DFT results

KCuSnCl6 in P-31c by r²SCAN+rVV10 → energy above hull 49 meV/atom, cohesive energy 3.15 eV/atom, density 2.98 g/cm³, formation energy with spin-orbit coupling -1.324 eV/atom
KAs2F7 in P21/c by r²SCAN+rVV10 → energy above hull 0.0 meV/atom, cohesive energy 3.82 eV/atom, density 3.48 g/cm³
SrBe2F6 in C2/c by r²SCAN → energy above hull 55 meV/atom, cohesive energy 5.36 eV/atom, density 3.55 g/cm³
K8Sb2Po in Immm by r²SCAN+rVV10 → energy above hull 0.0 meV/atom, cohesive energy 2.10 eV/atom, density 2.90 g/cm³, formation energy with spin-orbit coupling -0.675 eV/atom